Au$_2$Pd$_4$Cr (P1) / DFT (r2SCAN) / magnetic moment: 0.00 μB/formula unit
TiMgTb$_2$O$_6$ (P2$_1$/c) / r²SCANh (remark: 4f moments left out) / magnetic moment: 0.00 μB/formula unit